| compound | symmetry | theory | longest distance from As to its first shell of neighbours [Å] |
|---|---|---|---|
| As2OSeS | P1 | r2SCAN+D3(BJ) | 2.497 |
| triclinic AsSBr | P1̄, triclinic | rVV10 | 3.087 |